Formula  Space group  Theory  Result
Li₃Y₂ScSe₆  C2/m  r²SCAN  average Bader volume of Li 4.0 Å3; average Bader volume of Y 14.8 Å3; average Bader volume of Sc 10.9 Å3; average Bader volume of Se 36.0 Å3
C₁₀H₂₀N₂O₃  P1  r2SCAN+rVV10  average Bader volume of C 7.7 Å3; average Bader volume of H 6.4 Å3; average Bader volume of O 16.8 Å3; average Bader volume of N 14.0 Å3